DFT results

- Sn2Ga4Sr3 [C2/m, no. 12]: r2SCAN D(EF) with spin-orbit interaction 0.26 per eV per atom
- cubic RhSi(100)/C15 MgCu2(100) junction: r2SCAN+rVV10 work of separation per unit area 3.35 J m⁻², minimum interfacial distance 2.32 Å, interfacial contact potential 0.37 eV